r2SCAN gives PdAg₂Au₈ in C2/m, no. 12 a bulk elastic modulus of 147 GPa. r2SCAN gives Eu₂Rh₅B₄ in Fmmm, no. 69 a bulk elastic modulus of 176 GPa. r2SCAN gives Ru₂HfSi in Fm-3m, no. 225 a bulk elastic modulus of 247 GPa. r2SCAN predicts that GdPtP in P-6m2, no. 187 has a bulk elastic modulus of 134 GPa. r2SCAN predicts that Ti₂V₅Al in P4/mmm, no. 123 has a bulk elastic modulus of 130 GPa. r2SCAN predicts that Tm2OsB6 in Pbam has a bulk elastic modulus of 227 GPa. r2SCAN gives YbNiGa2 in Cmcm a bulk elastic modulus of 81 GPa. PET-OMat-S (machine-learned potential) gives Fe₃Al₄ in C2/m, no. 12 (remark: doubtful: it relaxed to a cell whose proportions differ from the given one's by over 8%) a bulk elastic modulus of 124 GPa. r2SCAN+rVV10 gives Y2S3 in Ia-3 a bulk elastic modulus of 70 GPa. r2SCAN gives Ca3Rh4Ga4 in I-43m a bulk elastic modulus of 101 GPa. r2SCAN gives half-Heusler MgCuSn a bulk elastic modulus of 73 GPa. r2SCAN+rVV10 gives CsBa₂SnS₄Cl in P2₁/c, no. 14 a bulk elastic modulus of 33 GPa.